Calculated properties

Formula	Space group	Case	Functional	Remark	Result
Hg3MgS2Se2	Cmm2, no. 35	-	r2SCAN	-	conduction-band effective mass 0.06 m0
thallium protactinium plutonium telluride Tl3PaPu2Te6	C2/m, no. 12	-	r2SCAN+rVV10	-	Tl 6s orbital occupancy per atom 1.9; Tl 6s-band center vs. EF (occupied states) -5.65 eV; Tl 6p orbital occupancy per atom 1.0; Pa 6d orbital occupancy per atom 2.5; Pa 5f orbital occupancy per atom 1.8; Pa 5f-band center vs. EF (occupied states) -1.00 eV
CaTiW(PO4)3	Cc, no. 9	-	r2SCAN+U	-	magnetization M 0.06 μB/atom
La-Ni-Ir compound La4Ni3Ir	R-3m, no. 166	-	r2SCAN	-	maximum local magnetic moment 0.08 μB; magnetic polarization J 0.00 T; magnitude of the spin polarization at the Fermi level 0.00 %; min(E_non-FM) − EFM -7 meV per magnetic atom
SrB2S4	I4/m, no. 87	-	r2SCAN	-	conduction-band effective mass 0.50 m0
copper palladium oxide CuPdO2	Pmmm, no. 47	-	r2SCAN	-	B0 174 GPa
RbAgCuBr6	Cm	-	r2SCAN+rVV10	-	spacing between the uppermost valence band and the next one of like spin 0.21 eV
tantalum niobium tungsten boride Ta2NbWB4	Amm2, no. 38	-	r2SCAN	-	450 nm reflectance 46 %; 550 nm reflectance 55 %; 633 nm reflectance 57 %; 650 nm reflectance 57 %
magnesium cadmium plutonium oxide Mg2CdPuO6	R3, no. 146	-	r2SCAN shifted to the HSE06 gap	-	index of refraction at 589 nm for light polarized perpendicular to the c-axis 2.22; n (E ∥ c, λ = 589 nm) 2.17
cesium sodium cadmium selenide CsNaCdSe2	I-4m2, no. 119	-	PET-OMat-S (machine-learned potential)	-	B0 18 GPa
Cu3TaTe3Se	R3m, no. 160	-	HSE06 + SOC	-	thermoelectric power of the undoped crystal at 900 K 419 uV/K
C6N6O3	P2_1, no. 4	-	r2SCAN+D3(BJ)	-	cell volume per atom 12.8 Å3/atom
strontium platinum germanide SrPt5Ge3	Cmcm, no. 63	-	r2SCAN	-	DOS at the Fermi level (SOC included) 0.36 per eV per atom
gadolinium scandium germanide GdScGe	I4/mmm, no. 139	-	r2SCAN	-	Sc NQCC (absolute value) 8.21 MHz; maximum scandium nuclear quadrupole resonance (NQR) frequency 1.62 MHz; principal component of the electric field gradient at the germanium site -0.89 ×10²¹ V/m²; EFG asymmetry parameter η at the Ge site 0.00; Ge NQCC (absolute value) 4.21 MHz; maximum germanium nuclear quadrupole resonance (NQR) frequency 0.701 MHz
Y-211 (Y211)	-	(001)-oriented surface, Cu termination above 2 O, from the bulk band edges	r2SCAN	-	E_vac − E_VBM 4.33 eV
PbTiO3/CaZrO3 on CaZrO3(001)	-	-	a dielectric-dependent hybrid + SOC	-	valence band lineup (first layer measured from the second layer) 1.537 eV; calculated energy gap of the first layer 2.338 eV; calculated energy gap of the second layer 6.155 eV
Ca-Ag-Zn compound CaAg2Zn10	Fmmm, no. 69	-	r2SCAN	-	free-carrier plasma energy without interband screening 6.14 eV; minimum principal-axis bare plasma energy ħω_p,min 5.67 eV; lowest plasmon energy 10.24 eV; plasmonic figure of merit −ε′/ε″ at 633 nm 1.2; solar absorptance at zero transmittance 21 %; daylight transmittance of a 10 nm film 23 %
Al(IO3)3	P63	-	r2SCAN	-	modulus of elasticity in shear 24.4 GPa; modulus of elasticity 60.8 GPa; Poisson's ratio 0.25; ρ 4.95 g/cm^3; inverse volume compressibility 36.7 GPa; AU 1.7
melt-quenched amorphous HfO2-SiO2-ZrO2 (molar ratio 54:27:19)	-	-	r2SCAN+rVV10	a learned potential made the glass; this method failed its lab check; its conductivities tend to be low	AF thermal conductivity at 600 K 0.848 W m⁻¹ K⁻¹
T2-MgAl2C2	P-3m1, no. 164	-	r2SCAN	-	magnetization M 0.00 μB/atom
lithium iron iridium oxide Li4FeIrO6	C2, no. 5	-	r2SCAN + SOC	-	MAE/V 7.65 MJ/m³; magnetic anisotropy energy (MAE) 2.6 meV per magnetic atom
LaPt6Ge3Si	P-6m2	-	r2SCAN	-	ε2^inter(3 eV) 13; ε2^inter(5 eV) 9.6
Cr4Mn2Al3C3	C2/c	-	r2SCAN	-	Cr 3d orbital occupancy per atom 5.1; Cr 3d-band center vs. EF (occupied states) -2.52 eV; Mn 3d orbital occupancy per atom 5.7; Mn 3d-band center vs. EF (occupied states) -2.82 eV; Al 3p orbital occupancy per atom 2.3; Al 3p-band center vs. EF (occupied states) -3.85 eV
Sr2GdSbO6	P2_1/c, no. 14	-	r2SCAN shifted to the HSE06 gap	-	static index of refraction (electronic only) 1.89; electronic part of the relative permittivity (εel) 3.58; n(589 nm) 1.92; optical birefringence (λ → ∞) 0.011; birefringence Δn at 589 nm 0.011; Abbe coefficient 45